DFT results

MgO [Fm-3m], La on Mg's site, in the growth that favours it most | r2SCAN with HSE06 band edges (remark: further charges may be stable) | E_form (E_F at midgap) 2.45 eV
Sn3Pt4NiLa2 [P-4m2, No. 115] | r2SCAN | La 5d orbital occupancy per atom 2.1 | barycentre of the filled part of the La 5d band referenced to the Fermi energy -2.49 eV | La 4f orbital occupancy per atom 0.2 | barycentre of the filled part of the La 4f band referenced to the Fermi energy -1.83 eV | Ni 3d orbital occupancy per atom 8.9 | barycentre of the filled part of the Ni 3d band referenced to the Fermi energy -1.10 eV